Compound	Space group	System	Theory	Remark	Result	experimental value
hexagonal Cu2Pd3Sr	P6/mmm, #191	-	DFT (r2SCAN)	-	magnitude of e²qQ/h at the Pd site 138 MHz; highest nuclear quadrupole resonance frequency of palladium 39.3 MHz; electric field gradient (EFG) V_zz at copper nuclei -4.95 ×10²¹ V/m²; asymmetry parameter η of the Cu EFG tensor 0.00; magnitude of e²qQ/h at the Cu site 26.3 MHz; highest nuclear quadrupole resonance frequency of copper 13.2 MHz	-
monoclinic F9Fe2K3Zn	C2, #5	-	r²SCAN+U	-	electron effective mass at 10° from [10−1] 0.50 mₑ; effective electron mass m*_e (⊥ to that direction) 0.53 mₑ	-
monoclinic Al2BGaN4	Pm, #6	-	DFT (PBEsol)	-	lowest zone-centre optic mode frequency (negative when imaginary) 189.8 1/cm; direction-averaged optical dielectric constant 5.101; directionally averaged long-wavelength refractive index 2.259	-
Sc3PdGe3	C2/m	-	DFT (r2SCAN)	metallic, and in good metals electrons carry most of the heat	ratio of bulk to shear moduli (K/G) 1.83; speed of longitudinal sound waves 5.61 km/s; shear wave velocity 3.15 km/s; average speed of sound 3.51 km/s; Θ_D 395 K; theoretical minimum κ_L 0.95 W m⁻¹ K⁻¹	-
monoclinic Al2As2Ga2PSb	P2, #3	-	DFT (PBEsol)	-	conduction-band effective mass 0.09 mₑ	-
MoTeS	R3m	-	r²SCAN+rVV10	-	vertical distance between the top and bottom atoms of a layer 3.35 Å; relaxation strain of the exfoliated layer 0.0 %; stacking period per layer in the parent crystal 6.60 Å; shortest interlayer contact 3.77 Å	-
orthorhombic Fe3Ni13	Amm2, #38	-	DFT (r2SCAN)	-	Fe 3d projected DOS at the Fermi level (states/eV per Fe atom) 0.44; Ni 3d projected DOS at the Fermi level (states/eV per Ni atom) 0.92	-
hexagonal HfSnTi4	P6/mmm, #191	-	DFT (r2SCAN)	-	magnitude of e²qQ/h at the Ti site 4.07 MHz; highest nuclear quadrupole resonance frequency of titanium 0.871 MHz; electric field gradient (EFG) V_zz at tin nuclei -7.54 ×10²¹ V/m²; asymmetry parameter η of the Sn EFG tensor 0.00	-
SrAsH	P21/m	+1.6% biaxial strain in the (010) plane, other dimensions held	PET-OMAD-S (machine-learned potential)	-	lowest zone-centre optic mode frequency (negative when imaginary) 56.62 1/cm	-
monoclinic AgGa2O6V	C2/c, #15	-	DFT (r2SCAN)	-	conduction-band effective mass 2.90 mₑ	-
monoclinic BrH2IO2Sr2	Cm, #8	-	hybrid DFT (HSE06)	-	computed E_g^dir 5.11 eV; computed SOC-corrected band gap 4.94 eV; computed minimum direct band gap with spin-orbit coupling 4.94 eV	-
NaPtPaSe3	Cmcm	-	DFT (r2SCAN)	-	enthalpy of formation -1.28 eV/atom	-
triclinic CsFeHfS3	P-1, #2	-	hybrid DFT (HSE06)	-	computed E_g^dir 0.90 eV; computed SOC-corrected band gap 0.89 eV	-
Sc2GeO5	C2/c	Ge and Sc on each other's sites, charge: 0	DFT (r2SCAN)	-	site-exchange energy for two neighboring atoms 1.75 eV	-
monoclinic IrO5SrZn	C2/c, #15	-	DFT (r2SCAN)	-	enthalpy of formation -1.61 eV/atom	-
tetragonal O6Pd2Ru	P4_2/mnm, #136	99Ru Mössbauer resonance	DFT (r2SCAN)	-	isomer shift at Ru nuclei with respect to a metallic Ru absorber -0.10 mm/s; Ru quadrupole coupling constant 0.77 mm/s; electric field gradient (EFG) V_zz at ruthenium nuclei 9.93 ×10²¹ V/m²; asymmetry parameter η of the Ru EFG tensor 0.88	-
cubic C3Lu4	I-43d, #220	-	DFT (PBEsol)	-	lowest zone-centre optic mode frequency (negative when imaginary) 66.70 1/cm	-
tetragonal Ni4Si2Ti	P4_2/mnm, #136	-	DFT (r2SCAN)	-	Ti 3d electron count per atom (filled states) 2.9; mean energy of the filled titanium 3d states measured from the Fermi level -1.91 eV; Ni 3d electron count per atom (filled states) 8.9; mean energy of the filled nickel 3d states measured from the Fermi level -2.35 eV; Si 3p electron count per atom (filled states) 3.2; mean energy of the filled silicon 3p states measured from the Fermi level -4.29 eV	-
tetragonal Ca5Mg3	I4/mcm, #140	-	DFT (r2SCAN)	-	reflectivity at 450 nm 75 %; reflectivity at 550 nm 83 %; reflectivity at 633 nm 85 %; reflectivity at 650 nm 85 %	-
orthorhombic AlAsBSb	Pmm2, #25	ε_[001] = +3%, uniaxial	DFT (r2SCAN)	-	cell parameter a 3.777 Å; cell length b 3.825 Å; unit-cell edge length c 5.835 Å; density 4.618 g/cm³; average nearest-neighbor distance 2.306 Å; min. B–1NN distance 2.226 Å	-
weberite Ca2O7Sb2	-	-	GW (G0W0@r²SCAN)	-	computed E_g^dir 4.84 eV; Z factor at the valence band edge 0.78; Z_CBM 0.84; computed SOC-corrected band gap 4.57 eV; computed minimum direct band gap with spin-orbit coupling 4.85 eV	band gap 4.02 eV
tetragonal AuO2Zr2	I4/mmm, #139	-	DFT (r2SCAN)	-	density of states at the Fermi level 0.43 per eV per atom	-
ScZr3Ni2	Pmc21	-	DFT (r2SCAN)	-	mean Bader atomic volume of scandium 12.5 Å^3; mean Bader atomic volume of zirconium 18.7 Å^3; mean Bader atomic volume of nickel 23.1 Å^3	-
tetragonal Sn3Y	I4/mmm, #139	-	DFT (r2SCAN)	-	CIE 1976 lightness 88; colour parameter a* 0.00; CIELAB b* 1; chroma C* 1	-